Simulation summary

r2SCAN+rVV10 predicts that Rb2DyAcSe4 [P2/m] has an atomic volume of 33.0 Å^3/atom.

rev-vdW-DF2 gives Ti2SSe2Te [Pm] a density of electronic states g(E) within roughly 0.4 eV on either side of the Fermi level of 0.408 states/eV per atom.

r2SCAN+rVV10 predicts that Li3OsBr8 [C222] has a hole eff. mass (a direction) of 0.87 m₀, a mh* along c of 6.6 m₀ and an effective mass of holes in the b direction of 42 m₀.

r2SCAN+rVV10 gives the NbSe3(10-1)/Sm2O2S(0001) interface a shortest nearest-neighbour distance across the interface of 2.46 Å and an interface dipole barrier of 0.08 eV.

HISS predicts that neutral Pd on the Hf site (PdHf) in HfTaPd6 [P6_3/mmc] (calculated in a cell of 32 atoms) has a density of electronic states g(E) within roughly 0.4 eV on either side of the Fermi level of 0.237 states/eV per atom.

hybrid DFT (HSE06) predicts that a (001) slab of PBr5 (phosphorus(V) bromide) [Pbcm] (8.4 Å slab) has a calculated Eg^dir of 2.585 eV.

DFT (r2SCAN) predicts that ThTc2 [P63/mmc] has an a-axis plasma energy of 4.2 eV and a c-axis plasma frequency of 2.5 eV.

r2SCAN+U gives a neutral O vacancy in YMn3Al4O12 [Im-3] (O-rich) a Δμ_tot of 0.0 μB.